Calculated properties

## Mo3As (space group Pm-3n)
rSCAN results
cell volume: 120.3 Å³
number of formula units Z: 2

## neodymium scandium oxide (space group Pnma, no. 62)
DFT (PBEsol) results
cell volume: 255.2 Å³
number of formula units Z: 4
volume per atom: 12.76 Å³

## Hg2AsI (space group R3m)
DFT (PBE) results
unit cell volume (hexagonal axes): 443.1 Å³
number of formula units Z: 3

## Fe10Co2P5 (space group C2/m, no. 12)
r2SCAN meta-GGA results
unit cell volume: 389.3 Å³
number of formula units Z: 2